Task: estimate the hybrid DFT (HSE06) result for the Sc-Ga compound ScGa₂ [P6/mmm].
Answer: cell volume V 52.96 Å³ and number of formula units Z 1

Q: What does DFT-PBEsol give for CsCl-type CoSi [Pm-3m]?
A: The unit cell volume is 20.86 Å³ and the number of atoms in the cell is 2.